First-principles data

| Formula | Symmetry | Theory | Result |
|---|---|---|---|
| AuPd2Al4 | Cmmm | optB88-vdW | unit-cell volume (Z = 2) 232.1 Å³ |
| monoclinic TlHg2CuTe4 | Cm, #8 | HISS | unit-cell volume (16 atoms) 524.1 Å³ |
| tetragonal PbNi2Dy2Sb | P-4m2, #115 | DFT-r2SCAN | unit-cell volume (Z = 1) 129.9 Å³ |
| rock-salt InSb | Fm-3m, #225 | DFT-r2SCAN | unit-cell volume 225.8 Å³; number of atoms in the cell 8 |
| AgHg8Zn3Se12 | P1 | r2SCAN+rVV10 | unit-cell volume (Z = 1) 643.9 Å³ |
| tetragonal Al12NbTi6Ta5 | I4/mmm, #139 | DFT-r2SCAN | unit-cell volume 783.9 Å³; number of formula units Z 2 |
| orthorhombic Ta2LiSe4 | Pnnm, #58 | r2SCAN+rVV10 | unit-cell volume (Z = 2) 280.3 Å³ |
| orthorhombic InCu5La | Pnnm, #58 | DFT-r2SCAN | unit-cell volume 902.2 Å³; number of atoms in the cell 56 |